## Pd6TaTe (space group P4/mmm)
r2SCAN results
average Bader charge of Ta: 1.66 e
average Bader charge of Pd: -0.29 e
average Bader charge of Te: 0.07 e

## Ga4Co9La (space group I4/mcm)
r2SCAN results
average Bader charge of La: 1.58 e
average Bader charge of Co: -0.18 e
average Bader charge of Ga: 0.02 e

## MnZn2TeO6 (space group C2/c)
r2SCAN+U results
average Bader charge of Zn: 1.36 e
average Bader charge of Mn: 1.55 e
average Bader charge of Te: 3.42 e
average Bader charge of O: -1.28 e

## GaCd2AgSe4 (space group Pm)
r2SCAN+rVV10 results
average Bader charge of Ag: 0.31 e
average Bader charge of Cd: 0.80 e
average Bader charge of Ga: 1.07 e
average Bader charge of Se: -0.75 e